DFT results

compound; space group; method; result
Sr2HfZrO6; Pmma; MACE-MPA-0 (machine-learned potential); cell volume V (20 atoms) 283.6 Å³
Hf3InN4Zr2; Cm; GGA-PBEsol; cell volume V (Z = 2) 282.8 Å³
FPoRb3; Pm-3m; mBEEF; "cell volume V (Z = 1) 181.1 Å³; volume per atom 36.22 Å³"
FeBi2O6; Pnnm; r²SCAN; cell volume V (Z = 2) 258.4 Å³